First-principles data

trigonal TiAuB [P-3m1]; PBEsol+DMFT; Sommerfeld parameter γ: 2.913 mJ/(mol K²)
triclinic Y2Te5O13 [P-1]; r2SCAN+rVV10; vibrational entropy at 50 K: 44 J/(mol K); vibrational entropy at 100 K: 136 J/(mol K); vibrational entropy at 200 K: 314 J/(mol K); vibrational entropy at 298 K: 458 J/(mol K); vibrational entropy at 600 K: 760 J/(mol K); vibrational entropy at 1000 K: 1004 J/(mol K)
LaRuGe2 [P21/m]; PBEsol+DMFT; Sommerfeld parameter γ: 3.696 mJ/(mol K²)
cubic Ba2ZnRuO6 [Fm-3m]; r²SCAN; energy above hull (E_hull): 12 meV per atom; E_coh: 4.95 eV atom⁻¹; total density of states (TDOS) at E_F: 0.65 per eV per atom; bare electronic specific heat coefficient γ: 15.2 mJ/(mol K²); density: 6.79 g/cm³